DFT results

When Fr₂HgCl₂F₂ (space group No. 139) is calculated with r2SCAN+rVV10 shifted to the HSE06 gap, the refractive index at long wavelengths is 1.73, the electronic permittivity is 3.01, the refractive index at 589 nm is 1.76, the birefringence at long wavelengths is 0.109, the birefringence at 589 nm is 0.119 and the Abbe number is 36.